Calculated properties

luzonite AlGa3As4 was studied in PET-OMAD-S (machine-learned potential), where its unit cell volume (8 atoms) equals 182.3 Å³.

BaCaDy4O8 (Pmc21) was studied in PBE0, where its unit cell volume equals 413.0 Å³, its number of formula units Z equals 2 and its volume per atom equals 14.75 Å³.